Computed values

Formula	Space group	Functional	Result
GaIn$_{2}$Co$_{2}$	Immm	r2SCAN+SOC	μ$_{orb}$ of Co (spins ∥ c) 0.074 μ_B; orbital magnetic moment of cobalt with spins along the a axis 0.078 μ_B
IrNi$_{2}$Sr	R$\bar{3}$m	r2SCAN+SOC	orbital magnetic moment of nickel with spins along the a axis 0.008 μ_B
AlIrRuMn	F$\bar{4}$3m	r2SCAN+SOC	m$_{orb}$(Ir) for M ∥ [1 $\bar{1}$ 1] -0.021 μ_B; m$_{orb}$(Mn) for M ∥ [110] 0.054 μ_B; m$_{orb}$(Ru) for M ∥ [110] -0.023 μ_B
Fe$_{12}$Mn$_{17}$	I$\bar{4}$3m	r2SCAN+SOC	orbital magnetic moment of iron with spins along the a axis 0.038 μ_B
GaCrRh$_{2}$	Fm$\bar{3}$m	r2SCAN+SOC	m$_{orb}$(Rh) for M ∥ [1 1 $\bar{1}$] -0.015 μ_B; m$_{orb}$(Rh) for M ∥ [1 $\bar{1}$ 0] -0.004 μ_B
RbTiVS4	Cm	r2SCAN+SOC	V orbital magnetic moment (spin quantization axis along b) -0.033 μ_B
vanadium ditelluride	C2/m	r2SCAN+SOC	V orbital magnetic moment (spin quantization axis along b) -0.031 μ_B
Rh$_{5}$Ni$_{2}$V	Fmm2	r2SCAN+SOC	V orbital magnetic moment (spin quantization axis along b) -0.009 μ_B; Ni orbital magnetic moment (spin quantization axis along b) 0.056 μ_B; orbital magnetic moment of vanadium with spins along the a axis -0.008 μ_B
RuFe$_{2}$Cr	P4/mmm	r2SCAN+SOC	μ$_{orb}$ of Cr (spins ∥ c) -0.018 μ_B; orbital magnetic moment of chromium with spins along the a axis -0.017 μ_B
ScCoNiGa	F-43m	r2SCAN+SOC	μ$_{orb}$ of Co (spins ∥ c) 0.048 μ_B; μ$_{orb}$ of Ni (spins ∥ c) 0.018 μ_B; orbital magnetic moment of cobalt with spins along the a axis 0.050 μ_B; orbital magnetic moment of nickel with spins along the a axis 0.008 μ_B
Mn$_{2}$CoS$_{4}$	C2/m	r2SCAN+SOC	Co orbital magnetic moment (spin quantization axis along b) 0.089 μ_B
Ru$_{2}$CoLaB$_{2}$	Cmmm	r2SCAN+SOC	μ$_{orb}$ of Co (spins ∥ c) 0.032 μ_B